ScAlO$_{3}$ perovskite, partner: Ni(111); r2SCAN+rVV10; W$_{ad}$ on Ni(111) (r²SCAN+rVV10): 1.29 J m⁻²; wetting ratio with the nickel (111) surface calculated using r2SCAN with the rVV10 van der Waals correction: 0.26; excess energy per unit area of the interface with nickel (111) at the r²SCAN+rVV10 level: 3.46 J m⁻²